Simulation summary

| compound | symmetry | method | strongest infrared line [cm-1] | strongest infrared line's intensity [km/mol] | total infrared intensity [km/mol] | highest polar longitudinal frequency [cm-1] |
|---|---|---|---|---|---|---|
| LiMg₄Os₂H₁₃ | P6₃/mmc, No. 194 | r²SCAN | 1835 | 4066 | 12907 | 2099 |
| La2OS2 | Pnma | r²SCAN | 187 | 920 | 3704 | 475 |
| Al₂CO (aluminum monoxycarbide) | P4̄m2, No. 115 | r²SCAN | 812 | 1681 | 4384 | 956 |
| Sr₂BiCrO₆ | C2/m, No. 12 | r2SCAN+U and HSE06 | 542 | 1509 | 8662 | 699 |
| Sr3Si2As4 | C2/c | r2SCAN+rVV10 and r2SCAN | 358 | 711 | 2690 | 476 |
| Ba3MgTaNbO9 | P3m1 | r²SCAN | 205 | 6156 | 16986 | 803 |
| KH (potassium hydride) | Fm3̄m, No. 225 | r²SCAN | 480 | 2815 | 2815 | 798 |
| Ni₅O₈ | C2/m, No. 12 | PBEsol+U | 625 | 1465 | 5395 | 694 |
| Sr3Cu2Sc2O5Se2 | I4/mmm | r²SCAN | 311 | 3034 | 11323 | 812 |
| Li2MnP4O12 | Pnma | r2SCAN+U and HSE06 | 924 | 2273 | 13267 | 1344 |
| BaSc2F8 | C2 | r²SCAN | 495 | 870 | 4186 | 633 |
| cubic ruthenium ditelluride | - | r²SCAN | 229 | 952 | 1166 | 260 |
| Cu2AlBS4 | I-4 | r²SCAN | 602 | 1124 | 2834 | 631 |
| langasite-type Ba₃Zn₃(TeO₆)(PO₄)₂ | - | r²SCAN | 992 | 2397 | 13633 | 1099 |
| Sr₂Ca(BO₃)₂ | C2/m, No. 12 | r²SCAN | 1259 | 2517 | 7776 | 1377 |
| Cu₂NiO₂ | C2/c, No. 15 | r2SCAN+U and PBEsol+U | 628 | 601 | 1631 | 676 |